r2SCAN+SOC run on ScHfFe2 (space group Fm-3m) finished: orbital moment μ_L of Fe for spins parallel to the c axis = 0.065 μB
r2SCAN+rVV10 run on NaAg5Cl8 (space group I-4) finished: enthalpy of formation = -0.84 eV per atom
HSE06 hybrid DFT run on ThV2O6(SeO3) (space group No. 57) finished: calculated bandgap = 3.63 eV
r2SCAN+SOC run on C8H8Cl4N4Pt (space group No. 64) finished: spin-orbit-induced spin splitting in the valence band = 0.00 meV, spin-splitting coefficient α_VB = 0.00 eV Å, spin-splitting energy ΔE (CB) = 0.00 meV, CB spin-splitting coefficient α = 0.00 eV Å
r2SCAN meta-GGA run on ZnInGaO4 (space group R3m), at 300 K finished: lattice contribution to the thermal conductivity = 22 W m-1 K-1, κ_lat without phonon-isotope scattering = 23 W m-1 K-1, lattice contribution to the thermal conductivity with 100 nm grains = 10 W m-1 K-1, lattice thermal diffusivity = 8.1 mm²/s, isochoric heat capacity per unit volume = 2.77 MJ/(m³ K), anharmonic phonon line width in % of frequency (heat-capacity-weighted average) = 1.4
BEEF-vdW run on chromium(III) oxychloride (CrOCl) (space group No. 59) finished: spin moment at the Cr site = 2.48 μB
r2SCAN+rVV10 run on C4H3N3O4Zn (space group Pca21) finished: elastic stiffness C44 = 6.3 GPa, elastic stiffness C55 = 5.0 GPa, elastic stiffness C66 = 2.0 GPa
HSE06+SOC run on CaZn2F6 (space group No. 162), holes in the valence band finished: Seebeck coefficient S at T = 600 K and doping concentration 1e+18 cm⁻³ = 832 μV K⁻¹, Seebeck coefficient S at T = 600 K and doping concentration 1e+19 cm⁻³ = 634 μV K⁻¹, Seebeck coefficient S at T = 600 K and doping concentration 1e+20 cm⁻³ = 435 μV K⁻¹, Seebeck coefficient S at T = 600 K and doping concentration 1e+21 cm⁻³ = 238 μV K⁻¹
r2SCAN+rVV10 run on film of LaGa2(0001) on YScO3(110) (remark: this method failed a lab check: work of separation) finished: work per unit area to separate the interface into two free surfaces = 1.37 J/m²
DD-RSH-CAM run on La4Si2O7S3 (space group No. 141), Mg dopant on a La site (MgLa), Wyck. 16h, x/a = 0, y/b = 0.01, z/c = 0.34 finished: (-/+) transition level above the valence band = 1.45 eV, (-/+) transition level below the conduction band = 2.98 eV
r2SCAN meta-GGA run on PuMg3Rh4 (space group No. 123) finished: magnitude of the Pu spin magnetic moment with spin-orbit coupling = 3.80 μB, total spin magnetic moment with spin-orbit coupling = 3.86 μB per formula unit
r2SCAN meta-GGA run on ErNi2Ge2 (space group No. 139) finished: volume-normalized absorption cross section of a small nanosphere in water (400–700 nm) = 20 μm²/μm³, volume-normalized absorption cross section of a small nanosphere in water (700–1350 nm) = 8.0 μm²/μm³
r2SCAN meta-GGA run on La3Pd7Cu2 (space group No. 166) finished: enthalpy of formation = -0.68 eV per atom
r2SCAN meta-GGA run on La2MgPd3Si4 (space group P-4m2) finished: G = 55.6 GPa, elastic modulus (E) = 143 GPa, ν = 0.29, mass density = 6.42 g/cm³, bulk modulus (K) = 111 GPa, universal anisotropy factor A_U = 0.30
r2SCAN+rVV10 run on Lu(OH)2Cl (space group No. 11), absolute temperature 300 K finished: phonon frequency at which cumulative κ_lat reaches 50% of the total = 53 cm^-1, phonon frequency at which cumulative κ_lat reaches 90% of the total = 160 cm^-1
DFT (PBEsol) run on tetragonal SrC2 (space group I4/mmm), +1.2% biaxial strain in the (110) plane finished: lowest Γ-point phonon frequency excluding acoustic modes (imaginary reported as negative) = 183.0 cm^-1
r2SCAN+U run on La4MgMo2O12 (space group No. 2) finished: maximum on-site magnetic moment = 0.50 μB, μ_0M_s = 0.00 T, lowest energy among non-FM spin configurations, referenced to FM = -2 meV per magnetic atom
r2SCAN meta-GGA run on alpha-ThC2 (space group C2/c) finished: DOS at E_F with SOC = 0.33 per eV per atom
r2SCAN meta-GGA run on Zr3PtP (space group Cmcm) finished: mean Zr Bader volume = 16.0 Å^3, mean Pt Bader volume = 29.9 Å^3, mean P Bader volume = 23.3 Å^3
BEEF-vdW run on CuIn3 (space group No. 11), (010) surface plane, slab thickness = 15.8 Å (remark: doubtful: it includes the strain energy of another functional's geometry) finished: specific surface energy = 0.46 J/m²
r2SCAN+rVV10 run on CaIn5Bi2 (space group Pbam) finished: L* value = 89, CIELAB red-green coordinate a* = 0.00, b* (CIELAB color) = 1, chroma C* = 1
r2SCAN meta-GGA run on YbPtSn (space group No. 189) finished: shortest Pt–Sn bond length = 2.79 Å, shortest Yb–Pt bond length = 3.03 Å
r2SCAN meta-GGA run on La2RhZn16 (space group No. 160) finished: density of electronic states at ε_F = 0.42 per eV per atom
r2SCAN meta-GGA run on B13C2 (space group R-3m), neutral C vacancy, C-rich finished: defect formation enthalpy ΔH_f = 2.13 eV
DFT (PBEsol) run on Fe3Al2Ge (space group No. 164) (remark: without LO-TO splitting) finished: highest phonon wavenumber at q = 0 (without LO–TO splitting) = 384 cm^-1
r2SCAN meta-GGA run on Y6UO12 (space group No. 148), neutral Y vacancy (VY), 38-site supercell finished: total magnetization of the cell = 3 μB, largest on-site spin moment = 0.716 μB
OFR2 run on In3Au4Sn (space group No. 229), with the lattice vectors of Mg3Au4Sn finished: DOS near E_F (about ±0.2 eV) = 0.369 states/eV per atom
r2SCAN shifted to the HSE06 gap run on Ho2O3 (space group P-3m1) finished: n_o(589 nm) = 2.03, c-axis refractive index at 589 nm = 1.99; vs lab value: Ho2O3 (C, Ia-3): refractive index 1.963 (at 589 nm)
revTPSS run on palladium cobaltate delafossite finished: V/N = 10.2 A^3/atom
r2SCAN+SOC run on CrMnRhGe (space group No. 216) finished: net spin magnetization = 0.34 T
r2SCAN+U+rVV10 run on C2H9MnNO7P2 (space group Cc) finished: shortest H–O bond length = 0.99 Å, shortest N–H bond length = 1.03 Å, shortest H–C bond length = 1.09 Å, shortest P–O bond length = 1.50 Å, shortest Mn–O bond length = 2.11 Å
HISS run on CaInGeH (space group P3m1) finished: lowest Γ-point phonon frequency excluding acoustic modes (imaginary reported as negative) = 118.0 cm^-1